1. Mg₆Ga₅Sn (space group Immm, #71): r²SCAN hyperbolic bandwidth 0.18 eV, average interband ε₂ between 800 and 2500 nm 20
2. Ca₂Pd₄GeP₃ (space group P4̄m2, #115): r²SCAN hyperbolic bandwidth 0.00 eV, average interband ε₂ between 800 and 2500 nm 32
3. La₈AgGa₂ (space group C2/m, #12): r²SCAN hyperbolic bandwidth 0.00 eV, average interband ε₂ between 800 and 2500 nm 53
4. Sc₆Ge₂SbSe₃ (space group C2/m, #12): r²SCAN hyperbolic bandwidth 0.00 eV, average interband ε₂ between 800 and 2500 nm 8.5